DFT results

Ga1 In1 N4 Sc2 (Amm2, no. 38); HSE06; unit cell volume 223.0 Å³; number of formula units Z 2; volume per atom 13.94 Å³
Mo1 Ni2 O5 (P-1, no. 2); r2SCAN+U; cell volume 173.3 Å³; number of formula units Z 2; volume per atom 10.83 Å³
C4 Ta1 Zr4 (I4/m, no. 87); PET-OMAD-S (machine-learned potential); volume of the unit cell 246.1 Å³; number of formula units Z 2; volume per atom 13.67 Å³
O6 Pb2 Ta1 Y1 (Amm2, no. 38); PBE; volume of the unit cell (20 atoms) 324.1 Å³
As2 Be2 Mg1 (P-3m1, no. 164); HSE06; unit-cell volume (5 atoms) 79.05 Å³; volume per atom 15.81 Å³
La1 Mo1 O6 U1 (P-31c, no. 163); r2SCAN+U; unit cell volume (Z = 2) 274.1 Å³
MoSi2-type AlAu2 (I4/mmm); LAK; volume of the conventional unit cell 103.4 Å³; number of atoms in the cell 6
Ti10ON (P-1); MACE-MPA-0 (machine-learned potential); unit-cell volume 179.0 Å³; number of formula units Z 1